Calculated properties

[r2SCAN+rVV10] rhombohedral HoOF: cell volume V (hexagonal axes, Z = 6) = 227.3 Å³
[PBEsol] BaCaIn₂N₂ [Imma, No. 74]: cell volume V (24 atoms) = 495.0 Å³, volume per atom = 20.62 Å³
[BLYP+D3(BJ)] LiAgS [Cmme, No. 67]: cell volume V (12 atoms) = 215.0 Å³
[r2SCAN] CaV₂O₄ [P2₁/m, No. 11]: cell volume V (14 atoms) = 164.2 Å³, volume per atom = 11.73 Å³
[r2SCAN+rVV10] La₃C₂Br₃ [C222₁, No. 20]: cell volume V = 3384 Å³, number of formula units Z = 16
[r2SCAN+rVV10] Ba₃PdI₂ [Immm, No. 71]: cell volume V (12 atoms) = 490.3 Å³
[r2SCAN] MgHfSe₃ [R3̄, No. 148]: cell volume V (hexagonal axes) = 718.8 Å³, number of atoms in the cell = 30, volume per atom = 23.96 Å³
[MS-PBEl] RuNiZn2 [P4/mmm]: cell volume V (4 atoms) = 49.94 Å³
[Stillinger-Weber (force field)] Cd₂SSe [P4̄m2, No. 115]: cell volume V = 104.9 Å³, number of formula units Z = 1
[HISS] Ta2NbC3 [Amm2]: cell volume V (Z = 2) = 136.0 Å³
[PBEsol] Cd₈Zr₃TiO₁₆ [P2, No. 3]: cell volume V = 388.8 Å³, number of formula units Z = 1, volume per atom = 13.89 Å³
[PBE] ordered Sn₀.₁₂₅Si₀.₈₇₅ [P4̄m2, No. 115]: cell volume V = 176.8 Å³, number of atoms in the cell = 8, volume per atom = 22.10 Å³
[r2SCAN] In3GaN2Sb2 [C2/m]: cell volume V (16 atoms) = 324.0 Å³, volume per atom = 20.25 Å³
[r2SCAN] CaAs₂Se₄ [P4/mmm, No. 123]: cell volume V = 189.1 Å³, number of atoms in the cell = 7, volume per atom = 27.01 Å³
[WC] ordered Hf₀.₅Zr₀.₅Co₂ [F4̄3m, No. 216]: cell volume V = 315.7 Å³, number of atoms in the cell = 24, volume per atom = 13.15 Å³
[r2SCAN] ErScS₃ [Pnma, No. 62]: cell volume V (20 atoms) = 419.0 Å³
[r2SCAN+D4] I2O5 [P21/c]: cell volume V = 426.2 Å³, number of atoms in the cell = 28
[HSE06] ZnHg2S2Se [Cmc21]: cell volume V (24 atoms) = 598.3 Å³
[PBE] CdMnTe₂ [Pmn2₁, No. 31] (remark: not the ground state): cell volume V (8 atoms) = 270.0 Å³
[PBEsol] SrEuRu₄Al₆ [P6/mmm, No. 191]: cell volume V (Z = 1) = 211.6 Å³, volume per atom = 17.63 Å³
[PBE] CuNiF7 [P-1]: cell volume V = 211.9 Å³, number of atoms in the cell = 18
[r2SCAN] TiTa₂Nb₃N₆ [P3m1, No. 156]: cell volume V (12 atoms) = 127.8 Å³
[r2SCAN+rVV10] Fr₂NaYbAt₆ [Fm3̄m, No. 225]: cell volume V (Z = 4) = 1916 Å³
[r2SCAN+U+rVV10] Ni3V2O8 [Cmce]: cell volume V = 549.6 Å³, number of formula units Z = 4, volume per atom = 10.57 Å³